DFT results

According to PBEsol, Cd5Se3Te2 (R3m) (-1.5% uniaxial strain along [0001]) has a strain energy per atom of 1.174 meV/atom and a uniaxial stress (+ tensile, − compressive) of -0.817 GPa.

According to EAM (force field), Co₂Fe₅ (C2/m) (+3% axial strain in the [010] direction) has a strain energy per atom of 3.046 meV/atom and a uniaxial stress (+ tensile, − compressive) of 2.875 GPa.

According to rVV10, Bi2Sb2SSeTe4 (Cm) (-1% uniaxial strain along [001]) has a strain energy per atom of 0.510 meV/atom and a uniaxial stress (+ tensile, − compressive) of -0.504 GPa.

At the SevenNet-0 (machine-learned potential) level, Pb₃Mg₂Se₃S₂ (Imm2) (-1.5% axial strain in the [100] direction) shows a strain energy per atom of 1.149 meV/atom and a uniaxial stress (+ tensile, − compressive) of -0.978 GPa.

At the MACE-MPA-0 (machine-learned potential) level, Ba3Sr3Ir3Al2Ga (Cm) (+1.6% uniaxial strain along [010], other dimensions held) shows a strain energy per atom of 1.195 meV/atom and a uniaxial stress (+ tensile, − compressive) of 0.668 GPa.

According to vdW-DF2, Ba4Hf3O10 (I4/mmm) (+1.5% shear strain between [100] and [001]) has a strain energy per atom of 0.723 meV/atom and a tangential stress of 0.941 GPa.

At the r²SCAN level, CoVSi (Pnma) (under biaxial strain of +3% in the (010) plane, other dimensions fixed) (remark: doubtful) shows a strain energy per atom of 31.65 meV/atom.

According to PET-OMAD-S (machine-learned potential), Al₅GaPAs₅ (P3m1) (biaxially strained by +1.2% in the (0001) plane) has a strain energy per atom of 3.150 meV/atom and a mean in-plane stress (negative in compression) of 1.847 GPa.

According to r²SCAN, In2O3 (Pbcn) (+3% biaxial strain in the (010) plane, other dimensions held) has a strain energy per atom of 26.38 meV/atom and a mean in-plane stress (negative in compression) of 10.60 GPa.

At the r²SCAN level, SnBa₂Te₃ (C2/c) (biaxially strained by +1.5% in the (001) plane) shows a strain energy per atom of 3.083 meV/atom and a mean in-plane stress (negative in compression) of 0.843 GPa.

At the r²SCAN-L level, ordered Hf₀.₅Ti₁.₅SiC₃ (P3m1) (biaxially strained by +0.75% in the (0001) plane) shows a strain energy per atom of 1.337 meV/atom and a mean in-plane stress (negative in compression) of 2.435 GPa.

According to r²SCAN, CaRuCuSi2 (I-4m2) (-1.5% biaxial strain in the (001) plane, other dimensions held) (remark: doubtful) has a strain energy per atom of 6.165 meV/atom.

At the MACE-MPA-0 (machine-learned potential) level, ZnSn₂BeTe₄ (C2/m) (biaxially strained by -3% in the (001) plane) shows a strain energy per atom of 9.707 meV/atom and a mean in-plane stress (negative in compression) of -1.591 GPa.

According to vdW-DF2, LaY2LuO6 (P3m1) (-0.5% biaxial strain in the (0001) plane) (remark: doubtful: the cell isn't fully relaxed) has a strain energy per atom of 0.649 meV/atom and a mean in-plane stress (negative in compression) of -1.208 GPa.

At the vdW-DF-cx level, CsKAgSb (P21/m) (-1.2% biaxial strain in the (001) plane) shows a strain energy per atom of 0.703 meV/atom and a mean in-plane stress (negative in compression) of -0.262 GPa.

According to r²SCAN, ordered Ta₀.₂Nb₀.₈Ru (P2/m) (+2.4% strain along [001], no Poisson relaxation) (remark: doubtful) has a strain energy per atom of 9.362 meV/atom.